According to HSE06 hybrid DFT, the carbon-boron pair (C_{Si}–B_{Ge}) in zinc-blende Si0.5Ge0.5 (compositionally ordered alloy) (remark: B_Ge–C_Si(-1) can rearrange into a lower defect; C_Si(0) can rearrange into a lower defect) has an association energy (energy cost of separating the pair) for B_{Ge}^1- + C_{Si}^0 → (B_{Ge}–C_{Si})^1- of -0.62 eV.
According to PBE0, the tungsten-sulfur pair (W_{Hf}–S_{O}) in baddeleyite-type HfO2 (remark: S_O–W_Hf(+6) may not be converged; the host may rearrange around S_O–W_Hf(+6); a level of S_O–W_Hf may be missing) has an association energy (energy cost of separating the pair) for S_{O}^4+ + W_{Hf}^2+ → (S_{O}–W_{Hf})^6+ of -1.33 eV.
At the r2SCAN meta-GGA level, the silicon-arsenic pair (Si_{i}–As_{Si}) in diamond cubic Si [Fd-3m, no. 227] (remark: As_Si–Si_i(0) has rearranged away from the named sites) shows an association energy (energy cost of separating the pair) for As_{Si}^1+ + Si_{i}^1- → (As_{Si}–Si_{i})^0 of 0.90 eV.
At the HSE06 hybrid DFT level, F on C's site next to Sc on Si's site in 4H-SiC [P63mc] shows an association energy (energy cost of separating the pair) for F_{C}^3+ + Sc_{Si}^1- → (F_{C}–Sc_{Si})^2+ of 2.82 eV, an association energy (energy cost of separating the pair) for F_{C}^2+ + Sc_{Si}^1- → (F_{C}–Sc_{Si})^1+ of 2.56 eV, an association energy (energy cost of separating the pair) for F_{C}^1+ + Sc_{Si}^1- → (F_{C}–Sc_{Si})^0 of 1.99 eV and an association energy (energy cost of separating the pair) for F_{C}^0 + Sc_{Si}^1- → (F_{C}–Sc_{Si})^1- of 2.06 eV.
According to HSE06 hybrid DFT, the hafnium-germanium pair (Hf_{Al}–Ge_{Al}) in alpha-Al2O3 [R-3c, no. 167] (remark: some electrons of Ge_Al–Hf_Al(-4) may be the host's own; Ge_Al–Hf_Al(-4) may not be converged; the host may rearrange around Ge_Al–Hf_Al(-4); some electrons of Ge_Al(-3) may be the host's own) has an association energy (energy cost of separating the pair) for Ge_{Al}^3- + Hf_{Al}^1- → (Ge_{Al}–Hf_{Al})^4- of 1.34 eV.
According to HSE06 hybrid DFT, the zirconium-hafnium pair (Zr_{Y}–Hf_{Y}) in cubic Y2O3 [Ia-3, no. 206] has an association energy (energy cost of separating the pair) for Fermi level at the host's own trapped hole's level of -0.30 eV, an association energy (energy cost of separating the pair) for EF = Ev + Eg/2 of -0.30 eV, an association energy (energy cost of separating the pair) for n-type limit, EF = Ec of -0.03 eV and an association energy (energy cost of separating the pair) for neutral pair from neutral constituents of 0.26 eV.
According to HSE06 hybrid DFT, Cl on O's site next to Si on Zr's site in monoclinic ZrO2 [P21/c] has an association energy (energy cost of separating the pair) for EF = Ev + Eg/2 of 1.51 eV and an association energy (energy cost of separating the pair) for neutral pair from neutral constituents of 1.38 eV.
At the r2SCAN meta-GGA level, the lithium-carbon pair (Li_{i}–C_{N}) in hexagonal GaN shows an association energy (energy cost of separating the pair) for C_{N}^0 + Li_{i}^1+ → (C_{N}–Li_{i})^1+ of 0.20 eV and an association energy (energy cost of separating the pair) for C_{N}^1- + Li_{i}^1+ → (C_{N}–Li_{i})^0 of 0.66 eV.
At the r2SCAN meta-GGA level, the fluorine-fluorine pair (F_{O}–F_{O}) in bromellite (BeO) shows an association energy (energy cost of separating the pair) for F_{O}^1+ + F_{O}^1+ → (F_{O}–F_{O})^2+ of -0.73 eV, an association energy (energy cost of separating the pair) for F_{O}^1- + F_{O}^1+ → (F_{O}–F_{O})^0 of 1.44 eV and an association energy (energy cost of separating the pair) for F_{O}^1- + F_{O}^1- → (F_{O}–F_{O})^2- of 0.64 eV.
According to HSE06 hybrid DFT, the hydrogen-gallium pair (H_{i}–Ga_{In}) in cubic In2O3 has an association energy (energy cost of separating the pair) for Ga_{In}^0 + H_{i}^1+ → (Ga_{In}–H_{i})^1+ of 0.24 eV.
According to r2SCAN meta-GGA, the tin-tin pair (Sn_{C}–Sn_{C}) in cubic C [Fd-3m, no. 227] (remark: Sn_C–Sn_C(0) may not be converged) has an association energy (energy cost of separating the pair) for Sn_{C}^0 + Sn_{C}^0 → (Sn_{C}–Sn_{C})^0 of -4.56 eV.
According to HSE06 hybrid DFT, the zirconium-carbon pair (Zr_{Al}–C_{N}) in wurtzite AlN has an association energy (energy cost of separating the pair) for EF = Ev + Eg/2 of 0.96 eV, an association energy (energy cost of separating the pair) for n-type limit, EF = Ec of -0.30 eV and an association energy (energy cost of separating the pair) for neutral pair from neutral constituents of 3.86 eV.